Calculated properties

| Formula | Space group | Theory | Average bond length from Nb to its 6 closest atoms [angstrom] | Average bond length from Ta to its 6 closest atoms [angstrom] |
|---|---|---|---|---|
| Ta₃NbP₄ | C2, monoclinic | DFT-PBEsol | 2.519 | 2.518 |